At the r2SCAN+rVV10 level, KCuPuSeS2 (space group P21/m) shows a magnetic moment per atom of 0.69 μ_B/atom.
At the DFT-r2SCAN level, Ba₂La₂HfTi₃O₁₀N₂ (space group P1) shows an atomic volume of 13.0 A^3/atom.
According to r2SCAN+rVV10 shifted to the HSE06 gap, YCmSe3 (space group Cmcm) has a n(0) of 2.79, an electronic dielectric constant of 7.76, a n(589 nm) of 3.25, a birefringence in the long-wavelength limit of 0.111, a Δn at 589 nm of 0.428 and a direct optical absorption onset E_onset at 1 μm⁻¹ of 2.05 eV.
At the PBEsol+DMFT level, V₂Mn₃CoSi₂ (space group R3m) shows a largest persistent d-electron local moment in the paramagnet of 0.130 μB and an instantaneous d-shell moment (maximum over sites) of 1.807 μB.